First-principles data

1. NbSeO5 (space group P1, No. 1): r²SCAN+rVV10 elastic constant (C24) 3.9 GPa, elastic constant (C25) -7.0 GPa, elastic constant (C26) 5.8 GPa, elastic constant (C34) 40.0 GPa, elastic constant (C35) 21.4 GPa, elastic constant (C36) 8.7 GPa
2. CoSn3 (space group I41/acd, No. 142): DFT-r2SCAN elastic constant (C11) 147 GPa, elastic constant (C12) 29.2 GPa, elastic constant (C44) 42.0 GPa, elastic constant (C66) 46.6 GPa
3. Mg3Pd2Pt (space group P-3m1): DFT-r2SCAN (remark: elastically unstable) elastic constant (C11) 179 GPa, elastic constant (C12) 93.7 GPa, elastic constant (C13) 67.2 GPa, elastic constant (C33) 206 GPa, elastic constant (C44) 16.4 GPa, elastic constant (C14) -36.8 GPa
4. C14H16CoN6O4S2 (space group P-1, No. 2): r²SCAN+rVV10 elastic constant (C45) 0.8 GPa, elastic constant (C46) 3.2 GPa, elastic constant (C56) -0.8 GPa
5. BaRh2B2N (space group I4/mmm, No. 139): DFT-r2SCAN elastic constant (C11) 204 GPa, elastic constant (C12) 190 GPa, elastic constant (C13) 103 GPa, elastic constant (C33) 341 GPa, elastic constant (C44) 67.6 GPa, elastic constant (C66) 140 GPa
6. Cs3PaTe4 (space group Cmmm): r²SCAN+rVV10 elastic constant (C44) 8.5 GPa, elastic constant (C55) 17.5 GPa, elastic constant (C66) 10.3 GPa
7. Pb9TiO11 (space group P4, No. 75): r²SCAN+rVV10 elastic constant (C16) -31.2 GPa
8. Y5CSe4 (space group I4/m, No. 87): DFT-r2SCAN elastic constant (C16) 14.4 GPa
9. TaAu2 (space group I4/mmm, No. 139): DFT-r2SCAN elastic constant (C11) 261 GPa, elastic constant (C12) 131 GPa, elastic constant (C13) 156 GPa, elastic constant (C33) 232 GPa, elastic constant (C44) 70.9 GPa, elastic constant (C66) 39.2 GPa
10. BaIrSn (space group C2/m, No. 12): DFT-r2SCAN elastic constant (C44) 22.5 GPa, elastic constant (C55) 18.4 GPa, elastic constant (C66) 40.3 GPa, elastic constant (C15) 8.4 GPa, elastic constant (C25) 15.4 GPa, elastic constant (C35) -7.1 GPa
11. YNbGe (space group P4/nmm, No. 129): DFT-r2SCAN elastic constant (C11) 155 GPa, elastic constant (C12) 120 GPa, elastic constant (C13) 56.1 GPa, elastic constant (C33) 187 GPa, elastic constant (C44) 68.9 GPa, elastic constant (C66) 105 GPa
12. LaY2InO (space group P4/mmm, No. 123): DFT-r2SCAN elastic constant (C11) 133 GPa, elastic constant (C12) 69.6 GPa, elastic constant (C13) 40.4 GPa, elastic constant (C33) 144 GPa, elastic constant (C44) 36.3 GPa, elastic constant (C66) 61.2 GPa